- FePd$_2$Pt$_2$ (C2/m, no. 12): r²SCAN average energy of a set of vacancies 1.24 eV
- B2 LuIr (Pm-3m): r²SCAN average energy of a set of vacancies 1.96 eV
- NdNiAl4 (Cmcm, #63): r²SCAN average energy of a set of vacancies 1.36 eV